According to DFT (r2SCAN), the point defect V(Mn) (q = 0) in Mn6Ni16P7 [Fm-3m, No. 225] (Mn-rich chemical potentials) (remark: ends as Ni on Mn's site beside a vacancy of Ni) has a defect formation energy of 1.54 eV.
At the r2SCAN+rVV10 level, the point defect Cr(Ti) (q = 0) in ordered Hf0.5Ti0.5Cr2 [F-43m, No. 216] (24-atom simulation cell, with respect to the elemental phases) shows a defect formation energy of 1.55 eV.
At the DFT (r2SCAN) level, the point defect Te(In) (q = 0) in BaIn2Te4 [I422, No. 97] (28-atom simulation cell, with respect to the elemental phases) shows a defect formation energy of 2.78 eV.
According to hybrid DFT (HSE06), the point defect V(O) (q = 0) (3-fold site) in Ba2BiNbO6 [R3, No. 146] (30-atom simulation cell, with respect to the elemental phases) (remark: doubtful: it includes the strain energy of another functional's geometry) has a defect formation energy of 3.47 eV.
According to DFT-PBEsol, the point defect V(Ta) (q = 0) (next to 7 Ta and 7 W) in Ta7W5 [Cmmm, No. 65] (24-atom host supercell, W-rich regime) has a defect formation energy of 4.07 eV.
At the DFT-PBEsol level, a neutral Ge vacancy (next to 2 Ge and 8 Ta) in Ta4VGe3 [C2/c] (32-atom cell, from the pure elements) shows a defect formation energy of 1.77 eV.
According to DFT (r2SCAN), the point defect V(La) (q = 0) in La2ScFeO6 [P-1, No. 2] (30-atom simulation cell, with respect to the elemental phases) (remark: not the ground state; doubtful) has a defect formation energy of 9.95 eV.
At the r2SCAN+D3(BJ) level, the point defect V(Se) (q = 0) (site 5 of 8) in Hf4ZrSe8Te2 [P3m1, No. 156] (45-atom simulation cell, with respect to the elemental phases) shows a defect formation energy of 3.64 eV.
According to DFT (LDA), the point defect V(Se) (q = 0) in In2Ga2SeTe3 [P3m1, No. 156] (32-atom simulation cell, with respect to the elemental phases) (remark: doubtful: it includes the strain energy of another functional's geometry) has a defect formation energy of 2.24 eV.
At the DFT-PBEsol level, the point defect V(I) (q = 0) in a sheet of copper monoiodide (36-atom host supercell, I-rich regime) shows a defect formation energy of 2.48 eV.
At the DFT (r2SCAN) level, the point defect Mg(Pt) (q = 0) (next to 4 Mg and 8 Pt) in MgPt2 [I4_1/amd, No. 141] (24-atom host supercell, Mg-rich regime) shows a defect formation energy of -1.66 eV.
According to DFT (r2SCAN), a neutral I vacancy in Rb4AuICl2 [P2/m] (32-atom cell, from the pure elements) has a defect formation energy of 3.85 eV.
According to PBEsol+D3, a neutral Ga vacancy (site 1 of 6) in InGa6P5As2 [R3m] (42-atom cell, from the pure elements) (remark: doubtful: it includes the strain energy of another functional's geometry) has a defect formation energy of 4.37 eV.
At the DFT (r2SCAN) level, the point defect V(Sb) (q = 0) (6-fold site) in YPd6Sb4 [P-6m2, No. 187] (33-atom simulation cell, with respect to the elemental phases) shows a defect formation energy of 1.18 eV.
According to SOGGA, the point defect V(In) (q = 0) in Ca3PdIn3Ge2 [P31m, No. 157] (27-atom simulation cell, with respect to the elemental phases) (remark: doubtful: it includes the strain energy of another functional's geometry) has a defect formation energy of 1.83 eV.
According to r2SCAN+D3(BJ), a neutral As vacancy (site 3 of 3) in Al4PAs3 [Pmn21] (32-atom cell, from the pure elements) has a defect formation energy of 4.52 eV.
According to r2SCAN+rVV10, the point defect V(S) (q = 0) (site 2 of 4) in ZrWMo2S8 [P-6m2, No. 187] (36-atom simulation cell, with respect to the elemental phases) has a defect formation energy of 3.90 eV.
At the DFT (r2SCAN) level, the point defect V(Sn) (q = 0) in La3Ga5SnO14 [P321, No. 150] (Sn-rich chemical potentials) shows a defect formation energy of 10.23 eV.
At the DFT (r2SCAN) level, a neutral Zn vacancy in NbZn16 [Cmcm] (site 8g at 0.16 0.64 0.25, Zn-rich) shows a defect formation energy of 0.19 eV.
At the r2SCAN+rVV10 level, the point defect C(i) (q = 0) in Ni3Fe [Cm, No. 8] (32-atom host supercell, Ni-rich regime) (remark: doubtful: it includes the strain energy of another functional's geometry) shows a defect formation energy of 1.16 eV.
According to DFT (LDA), the point defect S(i) (q = 0) in ordered In0.25Ga0.75S [R3m, No. 160] (32-atom simulation cell, with respect to the elemental phases) (remark: doubtful: it includes the strain energy of another functional's geometry) has a defect formation energy of 1.44 eV.
According to DFT (r2SCAN), a neutral N vacancy in Hf2N [P-3m1] (N-rich) has a defect formation energy of 4.11 eV.
At the PBEsol+D3 level, the point defect K(i) (q = 0) in CsKSeF6 [P312, No. 149] (27-atom simulation cell, with respect to the elemental phases) shows a defect formation energy of -1.40 eV.
According to hybrid DFT (HSE06), the point defect Ta(i) (q = 0) in ordered Ta1.75Nb0.25N [P3m1, No. 156] (48-atom simulation cell, with respect to the elemental phases) (remark: doubtful: it includes the strain energy of another functional's geometry) has a defect formation energy of 9.35 eV.
At the PBEsol+D3(BJ) level, the point defect V(Zn) (q = 0) (site 4 of 4) in Cd2Zn4S5Se [Cm, No. 8] (36-atom simulation cell, with respect to the elemental phases) (remark: doubtful: it includes the strain energy of another functional's geometry) shows a defect formation energy of 3.49 eV.
At the DFT (r2SCAN) level, the point defect V(La) (q = 0) in Heusler LaCu2In (La-rich chemical potentials) shows a defect formation energy of 0.93 eV.
At the MS-B86bl level, the point defect V(Sb) (q = 0) (site 2 of 6) in InGa5Sb6 [P1, No. 1] (24-atom simulation cell, with respect to the elemental phases) (remark: doubtful: it includes the strain energy of another functional's geometry) shows a defect formation energy of 2.02 eV.
At the MACE-MPA-0 (machine-learned potential) level, the point defect N(i) (q = 0) in Ca2HfTaN4 [P2/m, No. 10] (32-atom simulation cell, with respect to the elemental phases) shows a defect formation energy of 2.57 eV.
According to DFT (r2SCAN), a neutral O vacancy in Ga2Si2O7 [C2/m] (O-rich) has a defect formation energy of 4.50 eV.
According to hybrid DFT (HSE06), a neutral S vacancy (site 2 of 2) in Cd2Zn2S3Se [Fmm2] (32-atom cell, from the pure elements) has a defect formation energy of 3.04 eV.
According to DFT (r2SCAN), the point defect V(K) (q = 0) in vacancy-ordered double perovskite dipotassium hexachloropalladate (K-rich chemical potentials) has a defect formation energy of 5.91 eV.
At the vdW-DF2 level, a neutral K-on-Sr antisite in KSrBrI2 [Cmcm] (30-atom cell, from the pure elements) (remark: doubtful: it includes the strain energy of another functional's geometry) shows a defect formation energy of 3.11 eV.